Simulation summary

VASP (PBEsol) gives L1_2 Mg3Sc at Sc richness 0.2 a {100} area fraction of 34.8 %, a Φ_avg of 3.62 eV, a spread of the work function Φ of 319 meV and an average surface stress of 0.169 N/m.